compound	symmetry	case	functional	remark	result	expt.
Fe2PtGa	P4/mmm, #123	-	DFT-r2SCAN	-	magnetisation 1.22 T; spin polarisation at Fermi level -40 %	-
BaYCuS3	Cmcm	neutral Y vacancy, Y-rich	DFT-r2SCAN	-	unrelaxed formation energy 9.04 eV	-
Ba2SbBr	P4/mmm, #123	-	MACE-MPA-0 (machine-learned potential)	-	elastic constant C44 10.15 GPa; Poisson's ratio (Hill average) 0.246; longitudinal speed of sound in a polycrystal 3.148 km/s; transverse speed of sound in a polycrystal 1.827 km/s; elastic Debye temperature 172.9 K	-
RhSeF	C2/m, #12	-	r2SCAN+rVV10	-	highest phonon frequency 407 cm-1; highest longitudinal phonon frequency at gamma 407 cm-1; mean phonon frequency 224 cm-1; Debye temperature of the mean phonon frequency 430 K; widest phonon gap 0 cm-1; zero point energy 41.6 meV/atom	-
Nb6AlIn2C3	Cm	-	PET-MAD-S 1.6 (machine-learned potential)	-	transverse speed of sound in a polycrystal 3.365 km/s; elastic Debye temperature 448.1 K	-
TiFe4Rh	F-43m, #216	-	DFT-r2SCAN	-	magnetisation 1.53 T; spin polarisation at Fermi level -67 %	-
scheelite-type hafnium germanate	-	(110)-plane biaxial strain: +2.4%	r2SCAN+rVV10	-	median energy of the optical transitions 9.824 eV; energy relative to the unstrained cell 12.70 meV/atom; mean in-plane stress, positive in tension 8.759 GPa	-
Sn(NH2)2F2	C2/m	holes	r2SCAN with spin–orbit coupling	-	highest power factor over relaxation time (300 K) 34 ×10¹⁰ W/(m K² s); highest power factor over relaxation time (600 K) 54 ×10¹⁰ W/(m K² s); highest power factor over relaxation time (900 K) 65 ×10¹⁰ W/(m K² s)	-
Zr3NiAl2C	Fd-3m, #227	-	DFT-r2SCAN	-	mean Bader basin volume (Zr) 14.8 Å³; mean Bader basin volume (Ni) 22.9 Å³; mean Bader basin volume (Al) 14.6 Å³; mean Bader basin volume (C) 14.8 Å³	-
WMnRh2	I4/mmm, #139	-	DFT-r2SCAN	-	nearest neighbours (Mn–Rh) 2.69 Å; nearest neighbours (W–Rh) 2.69 Å	-
scandium aluminate	R32, #155	-	PET-OMAD-S (machine-learned potential)	-	elastic constant C44 103.8 GPa; Poisson's ratio (Hill average) 0.284; longitudinal speed of sound in a polycrystal 9.324 km/s; transverse speed of sound in a polycrystal 5.123 km/s; elastic Debye temperature 788.1 K	ScAlO3 (Pnma): longitudinal speed of sound 9.25 km/s (polycrystal, bulk density 4.15 g/cm3); ScAlO3 (perovskite, Pnma): transverse speed of sound 5.72 km/s (isotropic aggregate value)
Pt7GaGe2Bi2	I4/mmm, #139	-	DFT-r2SCAN	-	states at the Fermi level per eV per atom of its element (Bi 6p) 0.49	-
VCrAs4	Cm, #8	-	DFT-r2SCAN	-	formation energy -0.25 eV per atom	-
Zn2SnON2	I-4m2	(116) surface	DFT-r2SCAN	-	surface ionization energy 5.71 eV	-
germanium telluride (111) (Fm-3m)/Bi2Te2S(0001) (R-3m) heterostructure	-	-	r2SCAN+rVV10 with HSE06 band edges	-	valence offset (film less substrate) 1.07 eV; conduction offset (film less substrate) 1.12 eV	-
barium cobalt vanadate	I4_1/acd, #142	evaluated at temperature T = 300 K	r2SCAN+U	-	frequency below which heat is carried (50%) 50 cm-1; frequency below which heat is carried (90%) 187 cm-1	-
LaLu3O6	Pmn21	+1% biaxial strain in the (100) plane	DFT-r2SCAN	-	energy relative to the unstrained cell 2.303 meV/atom; mean in-plane stress, positive in tension 2.817 GPa	-
Cu2SnO4	I4_1/amd, #141	-	DFT-HSE06	-	theoretical band gap 2.68 eV	-
BaHfP2	R-3m, #166	-	DFT-HSE06	-	volume 24.5 Å³ per atom	-
Y4BiTe4	P-3m1, #164	-	r2SCAN+rVV10	-	shear modulus 19 GPa; Young's modulus 48 GPa	-
GeSi2	P-3m1	-	LDA+SOC	-	theoretical smallest direct gap 1.037 eV	-
H2HgNCl	Pmma, #51	-0.5% [010] uniaxial strain	G0W0+BSE	-	binding energy of the lowest direct exciton 0.572 eV; refractive index at 589 nm with excitons 1.928	-
Ca3Ir2Cu2Si4	Immm, #71	-	DFT-r2SCAN	-	mean interband ε2 from 800 to 2500 nm 26	-
Zr3Al3C5(0001) (P6_3/mmc) on calcium stannate (010) (Pnma)	-	-	r2SCAN+rVV10	-	shortest distance across 1.74 Å; interface dipole -0.480 eV	-
CsSbO3	R-3	-	the study of doping limits (r2SCAN+rVV10, against HSE06's band edges)	-	n-type doping limit below the conduction-band bottom 0.64 eV; p-type doping limit above the valence-band top 1.70 eV	-
PbSnAs2	I-42d, #122	-	DFT-PBEsol	without LO-TO splitting	highest zone-center phonon frequency 219 cm⁻¹	-
PbGeSi	C2/m	-	DFT-r2SCAN	-	mean distance from the Pb site to its 4 nearest neighbours 2.765 Å	-
Tl2HfI5Br	I4mm, #107	-	r2SCAN+rVV10	-	theoretical layer band gap 2.50 eV	-
C14H20N2NiO8S2	P-1, #2	-	r2SCAN+rVV10	-	field gradient Vzz (N) -6.45 ×10²¹ V/m²; field gradient's asymmetry (N) 0.03; quadrupole coupling size (N) 3.19 MHz; highest NQR line (N) 2.41 MHz; field gradient Vzz (Ni) -6.30 ×10²¹ V/m²; field gradient's asymmetry (Ni) 0.08	-
ordered Cd0.375Zn0.625O	P3m1, #156	nickel substituting for zinc (Ni_{Zn}) (site 5 of 5), 1 out of 15	SOGGA	doubtful: the moment doesn't fit the electron count, so bands are partly filled on this k-mesh	theoretical gap between filled and empty levels 0.000 eV	-
GaVO4	Cmcm	at 600 K	DFT-r2SCAN	-	median free path (heat carriers) 21 nm; median speed (heat carriers) 3.5 km/s; median lifetime (heat carriers) 5.4 ps	-
Im-3m Li(100) on Pm-3m NbRh3(100)	-	-	r2SCAN+rVV10	-	work of separation 2.77 J/m²; shortest distance across 2.52 Å; contact potential -1.54 eV	-